Calculated properties

| Formula | Symmetry | Theory | Result |
|---|---|---|---|
| Ho3Cd8 intermetallic | R-3m, no. 166 | r2SCAN | electrical resistivity due to phonon scattering at 300 K in the direction of highest conductivity, calculated with r²SCAN 27.69 micro-ohm cm |
| scandium zirconium carbide (ScZr2C3) | P-3m1, no. 164 | r2SCAN | electrical resistivity due to phonon scattering at 300 K in the direction of highest conductivity, calculated with r²SCAN 9.23 micro-ohm cm; ratio of the largest to the smallest principal resistivity calculated with r2SCAN 1.41; Ziman resistivity ρ_e-ph at T = 77 K (r²SCAN) 0.42 micro-ohm cm; phonon-limited TCR at 300 K 0.507 % per K; electron transport lifetime τ_tr at 300 K (Drude model, r2SCAN) 19.7 fs; r2SCAN plasma frequency 4.93 eV |